First-principles data

r2SCAN predicts that rhombohedral lanthanum aluminum fluoride (LaAlF6) (R-3m) has a bulk modulus of 122 GPa.
r2SCAN predicts that tetragonal cesium tantalum nitride (CsTaN2) (I-42d) has a formation energy of -1.13 eV per atom.